DFT results

Au1 Ge1 La2 (Amm2, #38) was studied in HISS, where its volume of the conventional unit cell equals 223.8 Å³ and its number of formula units Z equals 2. Within HSE06, CaSc2HfO6 (R-3) is found to have a volume of the conventional unit cell (hexagonal axes) of 420.6 Å³ and a number of atoms in the cell of 30. Within r²SCAN, NiSnF6 (R-3) is found to have a volume of the conventional unit cell (hexagonal axes) of 308.8 Å³ and a number of atoms in the cell of 24. Within PET-MAD-S 1.6 (machine-learned potential), As1 Cd1 Hg1 I1 (R3m, #160) is found to have a volume of the conventional unit cell (hexagonal axes) of 405.7 Å³ and a number of atoms in the cell of 12. Within r²SCAN, Cl1 O3 Sc1 Se1 (P2_1/m, #11) is found to have a volume of the conventional unit cell of 209.0 Å³ and a number of atoms in the cell of 12. MgCd3S4 (R3m) was studied in r²SCAN, where its volume of the conventional unit cell (hexagonal axes) equals 593.5 Å³ and its number of formula units Z equals 3. Ni1 Pd1 (P-3m1, #164) was studied in EAM (force field), where its volume of the conventional unit cell equals 52.78 Å³ and its number of atoms in the cell equals 4. Within GGA-PBEsol, Hf1 Mg1 O6 Sr1 Ti1 (F-43m, #216) is found to have a volume of the conventional unit cell of 494.4 Å³ and a number of atoms in the cell of 40. K3Br2Cl (I4/mmm) was studied in r²SCAN, where its volume of the conventional unit cell (Z = 2) equals 412.9 Å³ and its volume per atom equals 34.41 Å³. KNaGeF6 (P312) was studied in r²SCAN, where its volume of the conventional unit cell equals 143.1 Å³ and its number of atoms in the cell equals 9. Within r²SCANh, As4 Ge2 H4 P2 Zn3 (I-42d, #122) is found to have a volume of the conventional unit cell (Z = 4) of 1092 Å³ and a volume per atom of 18.20 Å³. Within WC, HfIn3N4 (Pm-3m) is found to have a volume of the conventional unit cell of 103.7 Å³ and a number of atoms in the cell of 8. Ag1 Cu1 Ga1 In1 Te4 (I-4, #82) was studied in HSE06, where its volume of the conventional unit cell equals 490.9 Å³ and its number of formula units Z equals 2. La3 Sb5 Te12 (R3m, #160) was studied in optB86b-vdW, where its volume of the conventional unit cell (hexagonal axes) equals 2075 Å³ and its number of formula units Z equals 3. alpha-Zr (P63/mmc) was studied in r²SCAN, where its volume of the conventional unit cell equals 47.00 Å³ and its number of atoms in the cell equals 2. Cu2 In1 Sn1 Sr1 (P4/nmm, #129) was studied in r²SCAN, where its volume of the conventional unit cell (10 atoms) equals 221.6 Å³.